Simulation summary

ZnB₂O₄ (zinc metaborate) (C2/c, No. 15), at T = 600 K by DFT (r2SCAN) → median group velocity of heat-carrying phonons along the direction of lowest thermal conductivity 2.1 km/s, median τ_ph (heat carriers, lowest-κ direction) 1.2 ps
BaAg₂InGa (Imm2, No. 44) by DFT (r2SCAN) → volume per atom 25 Å³/atom
Ba₂CaAg₃Sn₄ (P-4m2, No. 115) by DFT (r2SCAN) → shear modulus G 15.1 GPa, E-modulus 40.8 GPa, Poisson ratio 0.35, density 6.39 g/cc, incompressibility K 46.0 GPa, universal anisotropy factor A_U 0.93
CuMg2InW4O16 (P2/c), (010) surface, slab: large by the study of adsorption in HSE06 (starting from r²SCAN's structures) → HSE06 adsorption energy of CO -0.76 eV
Y₄MgRu₂Ag (R-3m, No. 166) by DFT (r2SCAN) → electric field gradient V_zz at Mg -0.14 ×10²¹ V/m², magnesium electric field gradient (EFG) asymmetry parameter 0.00, absolute value of eQV_zz/h at the magnesium nucleus 0.689 MHz, highest-frequency Mg NQR line 0.207 MHz, electric field gradient V_zz at Ag 0.72 ×10²¹ V/m², silver electric field gradient (EFG) asymmetry parameter 0.00
Ni₆InBi (P4/mmm, No. 123) by DFT (r2SCAN) → DOS at E_F with SOC 0.58 per eV per atom
NiPt2Ge4 (R-3m) by DFT (r2SCAN) → DOS at E_F with SOC 0.35 per eV per atom
La₂TiCuAs₂O₂ (P-4m2, No. 115) by DFT (r2SCAN) → O 2p PDOS at E_F (states/eV/O atom) 0.012
Ag₆InGa₂ (P-1, No. 2) by DFT (r2SCAN) → NN Ag–Ga separation 2.67 Å, NN Ag–In separation 2.81 Å
MnTiSnO6 (P42nm) by r²SCAN+U → avg. spin mag. moment per Mn (own + induced) 3 μ_B
SrMg₃Sn₂ (C2/m, No. 12) by DFT (r2SCAN) → elastic stiffness constant C46 5.9 GPa
Zn₂Si₂AsP₃ (C2, No. 5), positive charge carriers (holes) by r²SCAN with spin–orbit coupling → thermopower at 900 K for a doping level of 1e+18 cm⁻³ 681 uV/K, thermopower at 900 K for a doping level of 1e+19 cm⁻³ 484 uV/K, thermopower at 900 K for a doping level of 1e+20 cm⁻³ 296 uV/K, thermopower at 900 K for a doping level of 1e+21 cm⁻³ 137 uV/K
K₂Sc₂As₂O (I4/mmm, No. 139) by DFT (r2SCAN) → ab-plane hole mass 1.2 m₀, m_h* (∥ c) 0.60 m₀
Ti6IrGe2 (P-62m), neutral Ge vacancy, 27-atom cell by hybrid DFT (HSE06) → D(E) averaged from about 0.4 eV below to about 0.4 eV above E_F 0.791 states/eV per atom
MnO (manganese(II) oxide) (P6₃/mmc, No. 194) by r²SCAN+U → maximum magnetic moment on an individual atom 4.23 μ_B, volume magnetization μ_0M 0.00 T, E(lowest non-FM order) − E(FM) -99 meV per magnetic atom; vs measured: MnO (Fm-3m): ordered moment = 4.58 μB (for Mn)
Sc2Te3 (P-31c) by HSE06 with spin–orbit coupling → intrinsic thermopower at room temperature 538 uV/K, intrinsic thermopower at 600 K 298 uV/K, intrinsic thermopower at 900 K 217 uV/K